Computed values

| Crystal | Space group | System | Method | Result |
|---|---|---|---|---|
| Sr₂CaMgCu₄Sb₄ | C2/m | under biaxial strain of +1% in the (001) plane | PET-OMAD-S (machine-learned potential) | energy relative to the unstrained cell 1.545 meV/atom; mean in-plane stress, positive in tension 1.026 GPa |
| h-BN | P63/mmc | -1.2% biaxial strain in the (0001) plane | rev-vdW-DF2 | energy relative to the unstrained cell 9.032 meV/atom; mean in-plane stress, positive in tension -13.66 GPa |
| RbLi₂SbBr₆ | R-3 | under biaxial strain of -0.8% in the (0001) plane | r2SCAN meta-GGA | energy relative to the unstrained cell 0.482 meV/atom; mean in-plane stress, positive in tension -0.284 GPa |
| indium pyrosilicate | C2/m | uniaxial strain ε = -2% along [001] | SOGGA | energy relative to the unstrained cell 2.300 meV/atom; uniaxial stress, positive in tension -2.785 GPa |
| ordered Hg₀.₂Zn₀.₈S | I-4 | under biaxial strain of +0.8% in the (001) plane | DFT (PBEsol) | energy relative to the unstrained cell 0.651 meV/atom; mean in-plane stress, positive in tension 0.639 GPa |
| cesium hexafluoroaurate(V) | R-3m | under biaxial strain of +1% in the (0001) plane | PET-MAD-S 1.6 (machine-learned potential) | energy relative to the unstrained cell 0.412 meV/atom; mean in-plane stress, positive in tension 0.345 GPa |
| Ga4AsPSb2 | I-4 | +0.5% uniaxial strain along [100] | r2SCAN meta-GGA | energy relative to the unstrained cell 0.155 meV/atom; uniaxial stress, positive in tension 0.400 GPa |
| copper(II) oxide | P4₂/mmc | under uniaxial strain of +2.4% in the [001] direction, other dimensions fixed | PET-MAD-S 1.6 (machine-learned potential) | energy relative to the unstrained cell 7.579 meV/atom; uniaxial stress, positive in tension 9.237 GPa |
| Rb₂KTlI₄ | P2/m | uniaxial strain ε = -1.2% along [100] | r2SCAN meta-GGA | energy relative to the unstrained cell 0.221 meV/atom; uniaxial stress, positive in tension -0.123 GPa |
| 4H-zinc(II) sulfide | - | uniaxial strain ε = +1.2% along [11-20] | DFT (PBEsol) | energy relative to the unstrained cell 0.803 meV/atom; uniaxial stress, positive in tension 1.114 GPa |
| Sb2SnSe5 | P1 | -0.8% biaxial strain in the (001) plane | SCAN+rVV10 | energy relative to the unstrained cell 0.303 meV/atom; mean in-plane stress, positive in tension -0.159 GPa |
| NaSr2AcTe2Se2 | P2/m | +2% uniaxial strain along [010] | PET-OMat-S (machine-learned potential) | energy relative to the unstrained cell 2.319 meV/atom; uniaxial stress, positive in tension 1.076 GPa |
| lithium zinc nitride | F-43m | uniaxial strain ε = +0.5% along [111] | SCAN | energy relative to the unstrained cell 0.132 meV/atom; uniaxial stress, positive in tension 0.979 GPa |
| Mg2SeTe | I-42d | -2.4% biaxial strain in the (001) plane | MACE-MPA-0 (machine-learned potential) | energy relative to the unstrained cell 4.884 meV/atom; mean in-plane stress, positive in tension -1.104 GPa |
| HfZrS₃Te | Cm | under biaxial strain of +0.75% in the (100) plane | r2SCAN+D3(BJ) | energy relative to the unstrained cell 1.196 meV/atom; mean in-plane stress, positive in tension 1.029 GPa |
| ordered MoS₀.₅Se₁.₅ | P3m1 | under biaxial strain of -3% in the (0001) plane | rev-vdW-DF2 | energy relative to the unstrained cell 27.44 meV/atom; mean in-plane stress, positive in tension -7.614 GPa |
| chalcostibite CuSbS2 | Pnma | +2.4% biaxial strain in the (100) plane | PET-OMat-S+D3(BJ) (machine-learned potential) | energy relative to the unstrained cell 8.945 meV/atom; mean in-plane stress, positive in tension 2.826 GPa |
| Ag₆Cu | C2/m | +3.6% shear deformation between [100] and [010] | r2SCAN meta-GGA | energy relative to the unstrained cell 3.185 meV/atom; shear stress 1.744 GPa |
| Zr2Hf2PtSe10 | P3m1 | +1.5% uniaxial strain along [11-20] | rev-vdW-DF2 | energy relative to the unstrained cell 1.781 meV/atom; uniaxial stress, positive in tension 1.585 GPa |
| Rh | Fm-3m | +2% biaxial strain in the (110) plane | GFN1-xTB (tight binding) | energy relative to the unstrained cell 12.78 meV/atom; mean in-plane stress, positive in tension 5.983 GPa |
| In₅BAs₆ | Pm | under biaxial strain of +1% in the (001) plane | DFT (PBEsol) | energy relative to the unstrained cell 1.580 meV/atom; mean in-plane stress, positive in tension 1.169 GPa |
| Ba2LaNbO6 | C2/m | +1.5% uniaxial strain along [010] | DFT (PBEsol) | energy relative to the unstrained cell 1.385 meV/atom; uniaxial stress, positive in tension 2.021 GPa |
| AgCd₂GaSe₄ | Cm | +2% (010) biaxial strain, out-of-plane dimension fixed | r2SCAN meta-GGA | energy relative to the unstrained cell 6.740 meV/atom; mean in-plane stress, positive in tension 2.090 GPa |
| Sn₂PtS₃Se₃ | P3m1 | uniaxial strain ε = -2.4% along [0001] | PET-OMat-S+D3(BJ) (machine-learned potential) | energy relative to the unstrained cell 1.042 meV/atom; uniaxial stress, positive in tension -0.630 GPa |